Simulation summary

r2SCAN+U gives iron(II) fluoride (space group Pbcn, no. 60) a cell volume of 146.5 Å³ and a number of formula units Z of 4.
DFT (PBEsol) gives ScAlN₂ (space group P3̄m1, no. 164) a conventional cell volume of 117.1 Å³, a number of formula units Z of 3 and a volume per atom of 9.757 Å³.
PBE+D3(BJ) predicts that Bi₂Sr₂MgCu₂O₈ (space group I4/mmm, no. 139) has a cell volume (Z = 2) of 415.2 Å³.
r2SCAN meta-GGA gives SrRh₂GaSn (space group P4/nmm, no. 129) a volume of the conventional unit cell (Z = 2) of 206.2 Å³.
HSE06 hybrid DFT predicts that YIn2(BO3)3 (space group P-3c1) has a volume of the unit cell of 327.9 Å³ and a number of formula units Z of 2.
r2SCAN meta-GGA gives Ba₂CrRuO₆ (space group R3̄m, no. 166) a unit-cell volume (hexagonal axes, 60 atoms) of 793.8 Å³ and a volume per atom of 13.23 Å³.
r2SCAN meta-GGA predicts that BaRaSr₄S₆ (space group C2/m, no. 12) has a volume of the unit cell (Z = 2) of 716.1 Å³.
PET-OMat-S (machine-learned potential) gives hafnium digermanide (space group Cmcm, no. 63) a unit cell volume of 217.2 Å³ and a number of atoms in the cell of 12.
r2SCAN+rVV10 gives Sr₃Ca₃As₄P₂ (space group P6̄2m, no. 189) a unit cell volume (12 atoms) of 330.4 Å³.
r2SCAN meta-GGA predicts that PdAuAg (space group C2, no. 5) has a unit cell volume of 197.4 Å³ and a number of atoms in the cell of 12.
DFT (PBEsol) gives B₂SbAs (space group R3m, no. 160) a cell volume V (hexagonal axes) of 379.0 Å³, a number of formula units Z of 6 and a volume per atom of 15.79 Å³.
r2SCAN+rVV10 predicts that β-Sr₂GeN₂ has a unit cell volume of 741.6 Å³ and a number of atoms in the cell of 40.
PET-OMat-S (machine-learned potential) gives Li₂LaIn (space group Fm3̄m, no. 225) a unit cell volume of 361.2 Å³ and a number of atoms in the cell of 16.
r2SCAN+U gives FeScGe₂O₇ (space group C2, no. 5) a unit cell volume of 263.3 Å³ and a number of atoms in the cell of 22.
r2SCAN+SOC predicts that Zr₃Ir₂NiZnAl₂ (space group Amm2, no. 38) has a cell volume of 300.5 Å³ and a number of atoms in the cell of 18.
DFT (PBE) predicts that face-centered cubic platinum has a volume of the unit cell of 62.50 Å³, a number of atoms in the cell of 4 and a volume per atom of 15.62 Å³.
r2SCAN meta-GGA predicts that In₅GaAs₆ (space group Cm, no. 8) has a unit cell volume (24 atoms) of 660.5 Å³ and a volume per atom of 27.52 Å³.
r2SCAN+rVV10 gives Ba₆Bi₃O₂ (space group I4/mmm, no. 139) a unit cell volume (Z = 2) of 799.5 Å³.
DFT-LDA predicts that BaSe2 (space group C2/c) has a volume of the conventional unit cell of 367.7 Å³, a number of atoms in the cell of 12 and a volume per atom of 30.64 Å³.
r2SCAN meta-GGA gives Mo₂WSi₆ (space group C222, no. 21) a conventional cell volume (Z = 2) of 239.6 Å³.
DFT (PBEsol) gives AlB2-type calcium disilicide a cell volume V (3 atoms) of 59.29 Å³ and a volume per atom of 19.76 Å³.
r2SCAN meta-GGA predicts that Pr₄Re₆O₁₉ (space group I23, no. 197) has a unit-cell volume (58 atoms) of 727.9 Å³ and a volume per atom of 12.55 Å³.
GAM predicts that WMoRhPt (space group Pmmm) has a cell volume V of 60.29 Å³ and a number of formula units Z of 1.
HSEsol+SOC predicts that InSeO₃F (space group P2₁/m, no. 11) has a cell volume V (Z = 2) of 175.5 Å³.
HISS predicts that MnPt₃Ni₁₂ (space group P4/mmm, no. 123) has a unit cell volume of 204.6 Å³ and a number of atoms in the cell of 16.
r2SCAN meta-GGA gives Ba2NiRuO6 (space group P63/mmc) a cell volume V (40 atoms) of 524.0 Å³ and a volume per atom of 13.10 Å³.
r2SCAN meta-GGA predicts that tricadmium silicate (space group P4/nmm, no. 129) has a volume of the conventional unit cell of 232.9 Å³, a number of atoms in the cell of 18 and a volume per atom of 12.94 Å³.
PET-MAD-S 1.6 (machine-learned potential) predicts that ScInN₂ (space group P2/m, no. 10) has a volume of the conventional unit cell of 143.1 Å³, a number of formula units Z of 3 and a volume per atom of 11.93 Å³.
PET-OMat-S (machine-learned potential) predicts that lead zirconate (space group P4mm, no. 99) has a unit cell volume of 74.82 Å³ and a number of formula units Z of 1.
r2SCAN meta-GGA predicts that Cu3VS2Te2 (space group Cmm2) has a unit cell volume of 359.4 Å³ and a number of atoms in the cell of 16.
DFT (PBEsol) gives Th₄CdCu (space group I422, no. 97) a cell volume V of 316.4 Å³, a number of formula units Z of 2 and a volume per atom of 26.37 Å³.
vdW-DF3-opt1 gives Y₆P₃Te₂S (space group C2/m, no. 12) a conventional cell volume (24 atoms) of 576.3 Å³.